DFT results

PtLiSbS₂ (space group Pca2₁, #29)
functional: r²SCAN+rVV10
cell volume: 383.2 Å³
number of formula units Z: 4

Mg₅CaP₄ (space group P-3m1, #164)
functional: DFT-PBEsol
cell volume V: 201.7 Å³
number of atoms in the cell: 10